First-principles data

| Compound | Space group | System | Method | Remark | Result | expt. |
|---|---|---|---|---|---|---|
| Tl2O | R-3m | - | r2SCAN+rVV10 | - | heat of formation -0.68 eV atom⁻¹ | formation enthalpy -43.18 kcal/mol (298 K) |
| Mg6CdZnO8 | P4/mmm | Dy on Cd's site | HSE06 | further charges may be stable; 4f levels left out | (0/+) level relative to the valence band maximum 2.94 eV; (0/+) level's depth below the conduction band minimum 0.02 eV | - |
| Ba2InSn7 | P-4m2 | - | r²SCAN | metallic, and in good metals electrons carry most of the heat | Pugh's ductility index (B/G) 4.70; speed of longitudinal sound waves 2.88 km/s; transverse elastic wave velocity vt 1.17 km/s; mean sound speed 1.33 km/s; Debye characteristic temperature 124 K; minimum phonon thermal conductivity 0.29 W/mK | - |
| Mg2Rh3In | Cmmm | - | r²SCAN | - | ε2^inter(0.5 eV) 41; ε2^inter(0.75 eV) 23; ε2^inter(1 eV) 17; ε2^inter(1.25 eV) 14; ε2^inter(1.5 eV) 15; ε2^inter(2 eV) 15 | - |
| SrTiO3 | P4mm | strontium on the titanium site | r2SCAN with HSE06 band edges | further charges may be stable; By its imaginary polar vibration the perfect crystal would distort at 0 K, and these numbers are for the undistorted form | zero-phonon line energy E_ZPL for capture of an electron by the defect with charge -1 2.74 eV; relaxation energy for electron capture in charge state -1 1.35 eV; ⟨ħω⟩ (e⁻ capture, initial q = -1) 61 meV; classical barrier for nonradiative electron capture in the -1 charge state 0.35 eV; emission peak energy for radiative electron capture in charge state -1 1.38 eV; emission linewidth at 300 K for electron capture by the -1 charge state 0.74 eV | - |
| In2AsP | I-42d | hydrogen in an interstitial position, growth conditions giving the lowest defect formation energy | r2SCAN+rVV10 with HSE06 band edges | - | E_form at the VBM (q = +1) 0.99 eV; E_form at the VBM (q = 0) 1.89 eV; E_form at the VBM (q = -1) 3.00 eV | - |
| Ca4Bi6O13 | Amm2 | n-type carriers | r2SCAN with spin–orbit coupling | - | Seebeck coefficient at 600 K and a carrier concentration of 1e+18 cm⁻³ -604 μV K⁻¹; Seebeck coefficient at 600 K and a carrier concentration of 1e+19 cm⁻³ -405 μV K⁻¹; Seebeck coefficient at 600 K and a carrier concentration of 1e+20 cm⁻³ -208 μV K⁻¹; Seebeck coefficient at 600 K and a carrier concentration of 1e+21 cm⁻³ -40 μV K⁻¹ | - |
| Tm2OS2 | P2_1/c | - | r²SCAN | - | C44 56.6 GPa; C55 43.7 GPa; C66 64.2 GPa; C15 -13.8 GPa; C25 -1.8 GPa; C35 -8.3 GPa | - |
| Sb3GaSe2S2Te2 | Cm | - | rVV10 | - | frequency of the lowest Γ-point optical mode (negative values denote imaginary frequencies) 35.47 cm-1 | - |
| C24H26N2O14Zn2 | P-1 | - | r2SCAN+rVV10 | - | modulus of the zinc nuclear quadrupole coupling e²Qq/h 7.11 MHz; highest nuclear quadrupole resonance frequency of zinc 1.95 MHz | - |
| TmCuPb | P6_3mc | n-type carriers | HSE06 | - | Seebeck coefficient at 900 K and a carrier concentration of 1e+18 cm⁻³ -26 μV K⁻¹; Seebeck coefficient at 900 K and a carrier concentration of 1e+19 cm⁻³ -26 μV K⁻¹; Seebeck coefficient at 900 K and a carrier concentration of 1e+20 cm⁻³ -27 μV K⁻¹; Seebeck coefficient at 900 K and a carrier concentration of 1e+21 cm⁻³ -29 μV K⁻¹ | - |
| SiSn | Pmma | at a pressure of 4 GPa | r2SCAN0 | - | theoretical Eg (direct) 1.069 eV | - |
| In2TiF6 | C2/m | - | r2SCAN+U+rVV10 | - | m*_DOS,h 0.73 m0; valence band effective density of states Nv at 300 K 1.6e+19 cm^-3; ΔE(VB1–VB2) 2.62 eV | - |
| YCuO3 | Pbcm | T/K = 300 | r²SCAN | - | phonon frequency below which 50% of the heat is carried 69 cm-1; phonon frequency below which 90% of the heat is carried 177 cm-1 | - |
| film of I-42m Cu2CdGeTe4(001) on F-43m InP(100), fit 2 | - | - | r2SCAN+rVV10 | - | work of separation 1.36 J/m2; smallest cross-interface atomic separation 2.24 Å; interfacial dipole energy -0.481 eV | - |
| Ba6AsP3 | R3 | - | r2SCAN with spin–orbit coupling | The undoped crystal's own electrons and holes change the coefficient by 10 μV/K or more up to 10¹⁸ per cm³ at 900 K, and the second set's often at heavier doping and lower temperature too. Those values hang on the gap, and on giving electrons and holes the same relaxation time. r2SCAN usually makes a gap too narrow. HSE06 gives these bands a gap of 1.43 eV | undoped electrical conductivity over relaxation time along the a axis at 900 K 0.010 ×10¹⁸ per Ω m s; intrinsic σ/τ along c at 900 K 0.017 ×10¹⁸ per Ω m s | - |